First-principles data

## Ti3VMo (R3m)
r²SCAN results
ρ: 5.96 g/cm³
E_hull (compound itself excluded from the hull): 8 meV/atom
cohesive energy Ec: 4.92 eV per atom
total DOS at the Fermi energy: 1.13 per eV per atom